Crystal; Symmetry; System; Theory; Remark; Result
Al2 Pd4 Y1 Zr1; P6̄m2; -; r2SCAN meta-GGA; metallic, and in good metals electrons carry most of the heat; "bulk over shear modulus 3.03; longitudinal sound speed 4.97 km/s; transverse sound speed 2.38 km/s; mean sound speed 2.67 km/s; Debye temperature 304 K; minimum lattice thermal conductivity 0.79 W/(m K)"
RhPdBi; P4/nmm; -; r2SCAN meta-GGA; -; "electrons per atom (filled shells, Rh 4d) 8.4; band centre from the Fermi level (filled shells, Rh 4d) -2.18 eV; electrons per atom (filled shells, Pd 4d) 9.4; band centre from the Fermi level (filled shells, Pd 4d) -2.44 eV; electrons per atom (filled shells, Bi 6s) 1.7; band centre from the Fermi level (filled shells, Bi 6s) -11.36 eV"
Rb2TiP2; Ibam; at 600 K; r2SCAN+rVV10; -; "median free path (heat carriers) 3.8 nm; median speed (heat carriers) 2.7 km/s; median lifetime (heat carriers) 1.2 ps"
Cl6 Cs1 I1; R3̄; -4.5% biaxial strain in the (0001) plane, other dimensions held; HSE06 hybrid DFT; -; "mean distance to the nearest neighbour 2.618 Å; shortest distance from Cl to its first shell of neighbours 2.465 Å; longest distance from Cl to its first shell of neighbours 2.465 Å"
Mg1 S2 Sn1; Pmmm; -; DFT (PBEsol); -; formation energy -0.90 eV per atom
Au3 Mg1 Pd4; I4/mmm; -; r2SCAN meta-GGA; -; bulk modulus 154 GPa
B2 In1 O6 Sc1; R3̄; -; r2SCAN meta-GGA; -; "percent change of axes for 1 percent of volume (a) 0.21; percent change of axes for 1 percent of volume (c) 0.58"
Cd1 La6 Si1 Zn4; Cmmm; -; PET-MAD-S 1.6 (machine-learned potential); without LO-TO splitting; highest zone-center phonon frequency 221 cm⁻¹
Sr2ZnRhO6; P21/c; -; r2SCAN meta-GGA; -; "field gradient Vzz (Sr) -3.43 ×10²¹ V/m²; field gradient's asymmetry (Sr) 0.80; quadrupole coupling size (Sr) 25.3 MHz; highest NQR line (Sr) 3.99 MHz; field gradient Vzz (Zn) 0.30 ×10²¹ V/m²; field gradient's asymmetry (Zn) 0.06"
KPrPdO3; C2/m; -; r2SCAN meta-GGA; 4f levels left out; theoretical least direct gap 1.16 eV
Pd5 Sr1; F4̄3m; -; DFT (PBEsol); -; formation energy -0.22 eV per atom
Ga2 Ir1 O6; P4₂/mnm; double counting: following, bands: pbesol, kelvin: 600; PBEsol+DMFT at 600 K; -; magnetic ions' share of the states at the poorer edge of the gap by DMFT, taken as 0 if there is no gap or a wide band sets it 0.00 %